Simulation summary

r²SCAN with independent particles and HSE06's gap, where absorption reaches 1 per μm predicts that Ta$_2$Bi$_4$O$_{11}$ [P$\bar{1}$, No. 2] (gap: HSE06, wavelength: 589, thickness: 500) has a photon energy at which absorption reaches 1 per μm of 4.17 eV.

r²SCAN+U gives Mn$_2$RaO$_4$ [P2$_1$/m, No. 11] a magnetic moment of 0.00 μB per atom.

r²SCAN predicts that Be$_3$Na$_3$GeAs$_2$ [P$\bar{6}$2m, No. 189] (spin-orbit: if heavy) has a phonon-limited resistivity at 300 K along the best direction in r2SCAN, with any correction for spin-orbit coupling of 45.89 μΩ cm, a ratio of the highest to the lowest resistivity by direction in r2SCAN, with any correction for spin-orbit coupling of 1.36, a phonon-limited resistivity at 77 K by Ziman's formula in r2SCAN, with any correction for spin-orbit coupling of 8.14 μΩ cm, a rise of the phonon-limited resistivity with temperature at 300 K of 0.417 % per K, a Drude lifetime of the electrons at 300 K in r2SCAN, with any correction for spin-orbit coupling of 8.5 fs and a plasma energy in r2SCAN, with any correction for spin-orbit coupling of 3.22 eV.

mTASK predicts that Sr$_2$BaSb$_2$ [P$\bar{3}$m1, No. 164] has an electron effective mass of 0.40 electron masses.

GGA-PBEsol predicts that CaInAlTe4 [P4/nbm] has a lowest optical phonon at the zone centre (negative if imaginary) of 53.07 cm⁻¹.

r²SCAN gives Zn$_9$Au$_6$Ca$_2$ [P6/mmm, No. 191] a mean Bader basin volume (Ca) of 14.1 Å³, a mean Bader basin volume (Au) of 24.4 Å³ and a mean Bader basin volume (Zn) of 16.6 Å³.

r²SCAN predicts that Pt$_4$SrSi$_{12}$ [Im$\bar{3}$, No. 204] has a shear modulus of 8.8 GPa, a Young's modulus of 25.9 GPa, a Poisson ratio of 0.47, a density of 6.77 g/cm³, a hydrostatic bulk modulus of 135 GPa and a universal anisotropy index of 11.

r²SCAN+rVV10 with HSE06 band edges gives P63/mmc K3Sb(0001) on Pnma GdAlO3(110) (remark: 4f levels left out) a valence offset (film less substrate) of 4.14 eV and a conduction offset (film less substrate) of -1.82 eV.